Calculated properties

At the r2SCAN level, KCrO2 (space group #194) (remark: not the ground state) shows a total spin moment of 3.0 μB per formula unit.
According to r2SCAN+U, Ba2MnO4 (space group I4/mmm) has a net moment of 0.00 μB/formula unit.